| compound | method | barrier to sliding [meV/Å²] | barrier to sliding, at the harder gap if there are two [meV/Å²] |
|---|---|---|---|
| 1T-GeI2 | r2SCAN+U+rVV10 | 1.27 | 1.27 |